Computed values

Sr2HgNpS5 [Cmc21, #36] was studied in r2SCAN+rVV10 shifted to the HSE06 gap, where its calculated energy difference ΔE (absorption onset minus band gap) equals 0.50 eV, its photon energy hν at the 10 per micron onset of direct absorption equals 3.17 eV, its direct contribution to the absorption coefficient at 589 nm equals 0.00 per μm and its η_max of an ideal 0.5 μm thick solar cell (direct transitions only) equals 11.9 %. Within r2SCAN meta-GGA, Cs2MgH4 [Pnma, #62] is found to have a me* along a of 0.59 m0, an electron effective mass along b of 0.61 m0 and a me*[001] of 1.6 m0. Within r2SCAN meta-GGA, ZrRh3Ge2 [P21/m, #11] is found to have a cell volume per atom of 15.4 Å^3/atom. Cs3Ag2HgCl9 [P-3m1, #164] was studied in r2SCAN+rVV10, where its calculated band gap with SOC equals 0.00 eV.